Formula  Space group  Theory  Remark  Result
La2MgIr5B2  #127  r2SCAN meta-GGA  -  unit-cell volume 316.6 Å³; number of atoms in the cell 20
3R-ZrCl2  R3m  PET-OMat-S+D3(BJ) (machine-learned potential)  -  unit-cell volume (hexagonal axes, 9 atoms) 189.2 Å³
In4NAs2P  #156  GFN1-xTB (tight binding)  -  unit-cell volume 196.7 Å³; number of atoms in the cell 8; volume per atom 24.59 Å³
SrAu2O4  #88  r2SCAN meta-GGA  -  unit-cell volume 393.1 Å³; number of formula units Z 4
ST12 Ge  -  DFT (PBE)  -  unit-cell volume (12 atoms) 258.6 Å³
CaLaFeVO6  Pc  r2SCAN meta-GGA  -  unit-cell volume (Z = 2) 229.0 Å³
yttrium gallium garnet (Y3Ga5O12)  -  DFT (PBEsol)  -  unit-cell volume 1848 Å³; number of formula units Z 8
Ca4Ga2Mn2O11  P4/mmm  DFT (PBE)  not the ground state  unit-cell volume (19 atoms) 219.4 Å³; volume per atom 11.55 Å³
NbIO6  P312  r2SCAN+rVV10  -  unit-cell volume (Z = 1) 116.9 Å³
Zr4B2TeSe  #187  MACE-MPA-0 (machine-learned potential)  -  unit-cell volume 147.0 Å³; number of formula units Z 1
CaNiO2  #123  rigid-ion Morse (force field)  doubtful: it relaxed to a cell whose proportions differ from the given one's by over 8%  unit-cell volume 48.51 Å³; number of formula units Z 1
BaGa2Ge2O8  #14  HSE06 hybrid DFT  -  unit-cell volume 826.8 Å³; number of formula units Z 4